layered perovskite K2La2Ti3O10 by Meep, on r2SCAN with the gap of HSE06 => zone efficiency of a planar lens at 633 nm 34.2 %